Task: estimate the HSE06 result for Pb at the Al position in strontium aluminum phosphide (SrAl2P2) [P63/mmc, #194] (1 in every 12 substituted) (remark: doubtful: it includes the strain energy of another functional's geometry).
Answer: substitution energy E_sub 1.82 eV

Q: What does r2SCAN+SOC give for In at the Ga position in calcium gallium germanide (Ca5GaGe2) [I4/mcm, #140] (1 in every 4 substituted) (remark: doubtful: it includes the strain energy of another functional's geometry)?
A: The substitution energy E_sub is -0.34 eV.

Task: estimate the LDA result for Au at the Sc position in monoclinic wolframite ScNbO4 (1 in every 4 substituted) (remark: doubtful: it includes the strain energy of another functional's geometry).
Answer: substitution energy E_sub 11.37 eV

Task: estimate the HSE06 result for N at the O position (site 2 of 4) in indium copper gallium oxide (InCuGa2O4) [P-1, #2] (1 in every 16 substituted).
Answer: substitution energy E_sub 3.80 eV

Task: estimate the r²SCAN result for In substituting for Ge in Co2AlGe [P4/mmm] (1 in 8) (remark: doubtful: the cells may be in different spin or electronic states, so their differences needn't come from the stated change).
Answer: substitution energy E_sub -1.00 eV

Q: What does optB88-vdW give for I at the Te position in zirconium telluride (ZrTe) [P-6m2, #187] (1 in every 18 substituted) (remark: doubtful: it includes the strain energy of another functional's geometry)?
A: The substitution energy E_sub is 1.09 eV.

Task: estimate the LDA result for Fe at the Ni position (4-fold site) in calcium nickel zinc silicide (Ca2Ni3ZnSi4) [C222, #21] (1 in every 9 substituted) (remark: doubtful: it includes the strain energy of another functional's geometry).
Answer: substitution energy E_sub 0.73 eV

Q: What does HSE06 give for Hg at the Ag position in calcium silver sulfide (CaAg2S2) [P-3m1, #164] (1 in every 18 substituted)?
A: The substitution energy E_sub is 1.27 eV.

Task: estimate the MACE-MPA-0 (machine-learned potential) result for Bi at the W position (site 5 of 6) in Ta3W12Mo intermetallic [C2/m, #12] (1 in every 36 substituted).
Answer: substitution energy E_sub 3.15 eV

Q: What does r²SCAN give for Co at the Rh position in strontium rhodium nitride (Sr3RhN3) [P63/m, #176] (1 in every 4 substituted)?
A: The substitution energy E_sub is -0.63 eV.

Task: estimate the r2SCAN+D3(BJ)-ATM result for C at the O position (2-fold site) in barium vanadium oxide (Ba5V5O14) [P-3m1, #164] (1 in every 14 substituted).
Answer: substitution energy E_sub 6.35 eV

Q: What does PET-OMat-S (machine-learned potential) give for Li at the Al position in Nb2AlC MAX phase [P63/mmc, #194] (1 in every 8 substituted)?
A: The substitution energy E_sub is 1.48 eV.

Task: estimate the r2SCAN+SOC result for Ta at the Ti position in TiRh4Zn2Al intermetallic [P4/mmm, #123] (1 in every 4 substituted).
Answer: substitution energy E_sub 0.52 eV

Q: What does r2SCAN+SOC give for Ge substituting for C (site 4 of 4) in Ta7NbC4 [P3m1] (1 in 16) (remark: doubtful)?
A: The substitution energy E_sub is 5.24 eV.

Q: What does HSE06 give for As at the Te position (site 2 of 4) in Pb3Sn2SeTe4 [Cm, #8] (1 in every 12 substituted) (remark: doubtful: it includes the strain energy of another functional's geometry)?
A: The substitution energy E_sub is 1.15 eV.

Task: estimate the optB88-vdW result for Au at the Pb position (site 1 of 4) in Pb4Sn3S6Se [Cm, #8] (1 in every 12 substituted) (remark: doubtful).
Answer: substitution energy E_sub 2.07 eV

Task: estimate the SevenNet-l3i5 (machine-learned potential) result for Pb at the In position (site 3 of 5) in Ca3In12Sn intermetallic [P4/mmm, #123] (1 in every 24 substituted).
Answer: substitution energy E_sub 0.05 eV

Q: What does GGA-PBEsol give for Ru at the W position in tungsten germanide (WGe2) [I4/mmm, #139] (1 in every 9 substituted)?
A: The substitution energy E_sub is 0.02 eV.

Q: What does r²SCAN give for Br substituting for P in MoP [P3m1] (1 in 18)?
A: The substitution energy E_sub is 3.77 eV.

Task: estimate the HSE06 result for Ag at the In position in Ti5In2Bi intermetallic [I4/mmm, #139] (1 in every 8 substituted).
Answer: substitution energy E_sub 0.84 eV

Q: What does LDA give for S at the Cl position (site 2 of 4) in Sc5CCl8 [C2/m, #12] (1 in every 16 substituted) (remark: doubtful: it includes the strain energy of another functional's geometry)?
A: The substitution energy E_sub is 0.66 eV.

Q: What does vdW-DF3-opt2 give for Cl at the S position (next to 2 Cd and 2 Zn) in magnesium cadmium zinc sulfide (Mg2CdZn3S6) [Cm, #8] (1 in every 12 substituted)?
A: The substitution energy E_sub is 1.26 eV.

Task: estimate the r²SCAN result for Cr at the Sb position (site 3 of 3) in SbTe [P-3m1, #164] (1 in every 18 substituted) (remark: doubtful: it includes the strain energy of another functional's geometry).
Answer: substitution energy E_sub 1.12 eV

Q: What does HSE06 give for Sb substituting for Ir in ZnIrF6 [R-3] (1 in 4) (remark: doubtful: it includes the strain energy of another functional's geometry)?
A: The substitution energy E_sub is -3.62 eV.

Task: estimate the HSE06 result for N at the O position in CaBiO2I [Cmcm, #63] (1 in every 12 substituted) (remark: doubtful: it includes the strain energy of another functional's geometry).
Answer: substitution energy E_sub 5.21 eV

Task: estimate the optB88-vdW result for In substituting for Pd in PdSe2 [Pa-3] (1 in 8) (remark: doubtful: it includes the strain energy of another functional's geometry).
Answer: substitution energy E_sub 0.16 eV

Task: estimate the GGA-PBEsol result for Cl at the Se position in lanthanum palladium selenide (LaPd4Se2) [P42/mnm, #136] (1 in every 8 substituted).
Answer: substitution energy E_sub 0.91 eV

Task: estimate the r²SCAN result for Sr at the Ca position in BaCaLa2Rh intermetallic [P2/m, #10] (1 in every 6 substituted).
Answer: substitution energy E_sub 0.22 eV

Task: estimate the r2SCAN+rVV10 result for Ga at the Sb position in tetradymite-type Sb2SeTe2 [R-3m, #166] (1 in every 14 substituted) (remark: doubtful: it includes the strain energy of another functional's geometry).
Answer: substitution energy E_sub -0.17 eV

Q: What does GGA-PBEsol give for In at the Rh position (site 1 of 2) in NbRh intermetallic [Pmma, #51] (1 in every 12 substituted)?
A: The substitution energy E_sub is 1.17 eV.

Q: What does r²SCAN give for Au at the Cu position in CuAl7 intermetallic [P4/mmm, #123] (1 in every 4 substituted)?
A: The substitution energy E_sub is -0.30 eV.

Task: estimate the PET-OMat-S (machine-learned potential) result for B at the Ge position (site 2 of 3) in Ge3Zr2TiO9 [P3, #143] (1 in every 9 substituted).
Answer: substitution energy E_sub 0.07 eV